Task: estimate the DFT-PBE result for orthorhombic Pb2In2O5 (space group Ima2).
Answer: unit-cell volume 607.9 Å³ and number of formula units Z 4